According to DFT (r2SCAN), Sr2Ga3Sn (space group Fmmm, orthorhombic) has a bulk elastic modulus of 46 GPa.